Simulation summary

MgB (R-3m) was studied in PBEsol, where its conventional cell volume (hexagonal axes) equals 150.4 Å³ and its number of formula units Z equals 6.

Within PBEsol, Hf3Ge (Pm-3n) is found to have a volume of the conventional unit cell (8 atoms) of 155.1 Å³.

Within r²SCAN+rVV10, BiCu(CO3)2 (P21) is found to have a conventional cell volume (Z = 2) of 246.2 Å³.

KCrAs2O7 (C2) was studied in PBEsol, where its unit cell volume (Z = 2) equals 389.6 Å³ and its volume per atom equals 17.71 Å³.